First-principles data

When ordered HfZr0.5Ti0.5N (space group Amm2) is calculated with MACE-MPA-0 (machine-learned potential), the cell volume (12 atoms) is 179.0 Å³ and the volume per atom is 14.92 Å³.